First-principles data

* PbPdO₂ (lead palladium oxide) (space group Imma), free holes: r2SCAN + SOC (remark: The undoped crystal's own electrons and holes change the coefficient by 10 μV/K or more up to 10¹⁹ per cm³ at 300 K, up to 10²⁰ at 600 K and up to 10²⁰ at 900 K, and the second set's often at heavier doping and lower temperature too. Those values hang on the overlap, and on giving electrons and holes the same relaxation time. r2SCAN can close a real gap. HSE06 gives these bands a gap of 0.94 eV) Seebeck coefficient at 900 K (doping 1e+18 per cm³) 11 μV/K, Seebeck coefficient at 900 K (doping 1e+19 per cm³) 21 μV/K, Seebeck coefficient at 900 K (doping 1e+20 per cm³) 86 μV/K
* PdAg2S (space group Cmcm), holes: r2SCAN + SOC (remark: The undoped crystal's own electrons and holes change the coefficient by 10 μV/K or more up to 10²¹ per cm³ at 300 K, up to 10²¹ at 600 K and up to 10²¹ at 900 K, and the second set's often at heavier doping and lower temperature too. Those values, of which some even have their sign reversed, hang on the overlap, and on giving electrons and holes the same relaxation time. r2SCAN can close a real gap. HSE06 gives these bands no gap) Seebeck coefficient at 900 K (doping 1e+18 per cm³) -7 μV/K, Seebeck coefficient at 900 K (doping 1e+19 per cm³) -7 μV/K, Seebeck coefficient at 900 K (doping 1e+20 per cm³) -6 μV/K, Seebeck coefficient at 900 K (doping 1e+21 per cm³) 5 μV/K
* La4N2Se2S (space group C2/m), holes: r2SCAN + SOC (remark: The undoped crystal's own electrons and holes change the coefficient by 10 μV/K or more up to 10¹⁸ per cm³ at 900 K, and the second set's often at heavier doping and lower temperature too. Those values hang on the gap, and on giving electrons and holes the same relaxation time. r2SCAN usually makes a gap too narrow. HSE06 gives these bands a gap of 1.62 eV) Seebeck coefficient at 900 K (doping 1e+18 per cm³) 624 μV/K, Seebeck coefficient at 900 K (doping 1e+19 per cm³) 463 μV/K, Seebeck coefficient at 900 K (doping 1e+20 per cm³) 272 μV/K, Seebeck coefficient at 900 K (doping 1e+21 per cm³) 120 μV/K
* Sr₆BiAl(BO₃)₆ (space group R-3), n-type carriers: HSE06 + SOC (remark: The electrons are so heavy that they may hop rather than move in bands, which the calculation assumes) Seebeck coefficient at 900 K (doping 1e+18 per cm³) -733 μV/K, Seebeck coefficient at 900 K (doping 1e+19 per cm³) -535 μV/K, Seebeck coefficient at 900 K (doping 1e+20 per cm³) -335 μV/K, Seebeck coefficient at 900 K (doping 1e+21 per cm³) -120 μV/K
* CaAg₂V₄O₁₂ (space group P4/nbm), free holes: HSE06 + SOC (remark: The holes are so heavy that they may hop rather than move in bands, which the calculation assumes) Seebeck coefficient at 900 K (doping 1e+18 per cm³) 798 μV/K, Seebeck coefficient at 900 K (doping 1e+19 per cm³) 600 μV/K, Seebeck coefficient at 900 K (doping 1e+20 per cm³) 402 μV/K, Seebeck coefficient at 900 K (doping 1e+21 per cm³) 204 μV/K
* Y3ONS2 (space group C2/m), electrons: r2SCAN + SOC Seebeck coefficient at 900 K (doping 1e+18 per cm³) -698 μV/K, Seebeck coefficient at 900 K (doping 1e+19 per cm³) -500 μV/K, Seebeck coefficient at 900 K (doping 1e+20 per cm³) -303 μV/K, Seebeck coefficient at 900 K (doping 1e+21 per cm³) -126 μV/K
* Mg6Se5S (space group C2/m), holes: HSE06 + SOC Seebeck coefficient at 900 K (doping 1e+18 per cm³) 728 μV/K, Seebeck coefficient at 900 K (doping 1e+19 per cm³) 530 μV/K, Seebeck coefficient at 900 K (doping 1e+20 per cm³) 335 μV/K, Seebeck coefficient at 900 K (doping 1e+21 per cm³) 155 μV/K
* GaNbO₄ (gallium niobate) (space group I-4), free holes: HSE06 + SOC (remark: The holes are so heavy that they may hop rather than move in bands, which the calculation assumes) Seebeck coefficient at 900 K (doping 1e+18 per cm³) 902 μV/K, Seebeck coefficient at 900 K (doping 1e+19 per cm³) 703 μV/K, Seebeck coefficient at 900 K (doping 1e+20 per cm³) 505 μV/K, Seebeck coefficient at 900 K (doping 1e+21 per cm³) 305 μV/K